DFT results

| Formula | Symmetry | System | Method | Remark | Result |
|---|---|---|---|---|---|
| rhombohedral K$_{2}$Zr(BO$_{3}$)$_{2}$ | R-3m | O interstitial | r2SCAN with HSE06 band edges | - | unpaired electrons (charge +1) 1; unpaired electrons (charge 0) 0.00; unpaired electrons (charge -2) 0.00 |
| cristobalite-like BPO$_{4}$ | - | O interstitial | r2SCAN with HSE06 band edges | further charges may be stable | unpaired electrons (charge +1) 1; unpaired electrons (charge 0) 0.00; unpaired electrons (charge -1) 1; unpaired electrons (charge -2) 0.00 |
| tetragonal WOF$_{4}$ | I4 | Ta substituting for W | r2SCAN+rVV10 with HSE06 band edges | further charges may be stable | unpaired electrons (charge 0) 1; unpaired electrons (charge -1) 0.00 |
| trigonal BaSi$_{4}$O$_{9}$ | P321 | O interstitial | r2SCAN with HSE06 band edges | - | unpaired electrons (charge +2) 2; unpaired electrons (charge 0) 0.00; unpaired electrons (charge -1) 1; unpaired electrons (charge -2) 0.00 |